Task: estimate the r²SCAN+DMFT at 600 K with J = 1.04 eV and a fixed double counting, paramagnetic result for Sc₂MoFe₃ (P6₃/mmc, hexagonal) (j: 1.04, double counting: fixed, bands: r2scan, kelvin: 600).
Answer: DMFT bandgap Eg in the PM phase 0.0 eV, maximum single-axis long-lived local moment of the paramagnetic phase from DMFT 0.96 μ_B and maximum instantaneous local moment along a single axis (DMFT) 2.10 μ_B

Q: What does PBEsol+DMFT at 600 K with a fixed double counting, paramagnetic give for YTi3Mo2Fe12 (P-62m) (double counting: fixed, bands: pbesol, kelvin: 600)?
A: The DMFT bandgap Eg in the PM phase is 0.0 eV, the DMFT mass enhancement is 2.00, the Sommerfeld constant per formula unit calculated within DMFT is 174.6 mJ/(mol K²), the maximum single-axis long-lived local moment of the paramagnetic phase from DMFT is 0.94 μ_B and the maximum instantaneous local moment along a single axis (DMFT) is 2.05 μ_B.

Task: estimate the r²SCAN+DMFT at 600 K with U = 8 eV and a fixed double counting, paramagnetic result for NiMo₃Te₃ (C2/m, monoclinic) (u: 8.0, double counting: fixed, bands: r2scan, kelvin: 600).
Answer: DMFT bandgap Eg in the PM phase 0.0 eV, maximum single-axis long-lived local moment of the paramagnetic phase from DMFT 0.81 μ_B and maximum instantaneous local moment along a single axis (DMFT) 1.74 μ_B

Q: What does r²SCAN+DMFT at 600 K with a fixed double counting, paramagnetic give for Ni11Sb (P-3m1) (double counting: fixed, bands: r2scan, kelvin: 600)?
A: The DMFT bandgap Eg in the PM phase is 0.0 eV and the maximum instantaneous local moment along a single axis (DMFT) is 1.02 μ_B.

Experimentally, NiS2 (pyrite, Pa-3) has a band gap of 0.3 eV.
Q: What does r²SCAN+DMFT at 600 K with a fixed double counting, paramagnetic give for nickel disulphide (Pnnm, orthorhombic) (double counting: fixed, bands: r2scan, kelvin: 600)?
A: The DMFT bandgap Eg in the PM phase is 0.0 eV, the maximum single-axis long-lived local moment of the paramagnetic phase from DMFT is 0.47 μ_B and the maximum instantaneous local moment along a single axis (DMFT) is 1.12 μ_B.

Task: estimate the PBEsol+DMFT at 600 K with a fixed double counting, paramagnetic result for Co₂Ga₃ (P4/mmm, tetragonal) (double counting: fixed, bands: pbesol, kelvin: 600).
Answer: DMFT bandgap Eg in the PM phase 0.0 eV, DMFT mass enhancement 1.70, Sommerfeld constant per formula unit calculated within DMFT 18.9 mJ/(mol K²), maximum single-axis long-lived local moment of the paramagnetic phase from DMFT 0.54 μ_B and maximum instantaneous local moment along a single axis (DMFT) 1.51 μ_B

Task: estimate the PBEsol+DMFT at 600 K with a fixed double counting, paramagnetic result for Fe2MnAl (I4/mmm).
Answer: DMFT bandgap Eg in the PM phase 0.0 eV, maximum instantaneous local moment along a single axis (DMFT) 3.08 μ_B and long-time local moment from DMFT 2.68 μ_B

Task: estimate the r²SCAN+DMFT at 600 K with a fixed double counting, paramagnetic result for YCo4Al (Cmmm) (double counting: fixed, bands: r2scan, kelvin: 600).
Answer: DMFT bandgap Eg in the PM phase 0.0 eV, maximum single-axis long-lived local moment of the paramagnetic phase from DMFT 0.54 μ_B and maximum instantaneous local moment along a single axis (DMFT) 1.49 μ_B

Q: What does PBEsol+DMFT at 600 K with a fixed double counting, paramagnetic give for Co₃Ga (Fm-3m, cubic) (double counting: fixed, bands: pbesol, kelvin: 600)?
A: The DMFT bandgap Eg in the PM phase is 0.0 eV, the maximum single-axis long-lived local moment of the paramagnetic phase from DMFT is 1.68 μ_B and the maximum instantaneous local moment along a single axis (DMFT) is 1.91 μ_B.

Task: estimate the r²SCAN+DMFT at 600 K with a fixed double counting, paramagnetic result for ScNiSn (Pnma, orthorhombic).
Answer: DMFT bandgap Eg in the PM phase 0.0 eV, DMFT mass enhancement 1.10, Sommerfeld constant per formula unit calculated within DMFT 3.5 mJ/(mol K²), maximum instantaneous local moment along a single axis (DMFT) 0.96 μ_B and maximum single-axis long-lived local moment of the paramagnetic phase from DMFT 0.00 μ_B

Q: What does PBEsol+DMFT at 600 K with a fixed double counting, paramagnetic give for Fe₃Al₂Sn₄ (Cmcm, orthorhombic)?
A: The DMFT bandgap Eg in the PM phase is 0.0 eV, the DMFT mass enhancement is 2.19, the Sommerfeld constant per formula unit calculated within DMFT is 42.3 mJ/(mol K²), the instantaneous local moment (DFT+DMFT) is 1.942 μ_B and the long-time local moment from DMFT is 0.96 μ_B.

Q: What does r²SCAN+DMFT at 600 K with a fixed double counting, paramagnetic give for NbV₃Cr₄Al₄ (P-3m1, trigonal) (double counting: fixed, bands: r2scan, kelvin: 600)?
A: The DMFT bandgap Eg in the PM phase is 0.0 eV, the maximum single-axis long-lived local moment of the paramagnetic phase from DMFT is 1.33 μ_B and the maximum instantaneous local moment along a single axis (DMFT) is 2.40 μ_B.

Task: estimate the r²SCAN+DMFT at 600 K with a fixed double counting, paramagnetic result for Hf5CoSn3 (P63/mcm).
Answer: DMFT bandgap Eg in the PM phase 0.0 eV, DMFT mass enhancement 1.06, Sommerfeld constant per formula unit calculated within DMFT 19.7 mJ/(mol K²), maximum instantaneous local moment along a single axis (DMFT) 1.39 μ_B and maximum single-axis long-lived local moment of the paramagnetic phase from DMFT 0.18 μ_B

Task: estimate the PBEsol+DMFT at 600 K with a fixed double counting, paramagnetic result for Hf₅TaC₆ (C2/m, monoclinic).
Answer: DMFT bandgap Eg in the PM phase 0.0 eV, DMFT mass enhancement 1.01, Sommerfeld constant per formula unit calculated within DMFT 5.0 mJ/(mol K²), maximum instantaneous local moment along a single axis (DMFT) 1.60 μ_B and maximum single-axis long-lived local moment of the paramagnetic phase from DMFT 0.03 μ_B